DFT results

GeSi3C4 [P-4m2], -3% uniaxial strain along [001]
functional: PET-OMat-S (machine-learned potential)
V/N: 10.7 Å3/atom

Rh4Pt [I4/m]
functional: r2SCAN+rVV10
V/N: 13.9 Å3/atom

monoclinic ordered HfS1.5Se0.5 [Pm, no. 6], -0.75% biaxial strain in the (100) plane
functional: PET-MAD-S 1.6+D3(BJ) (machine-learned potential)
V/N: 22.8 Å3/atom

tetragonal ordered Sn0.5Ge1.5C3 [I-4m2, no. 119]
functional: TPSS
V/N: 11.8 Å3/atom